Formula, Symmetry, Theory, Magnetic moment per atom [μ_B/atom]
Cs2KAsO4, Imm2, r²SCAN, 0.00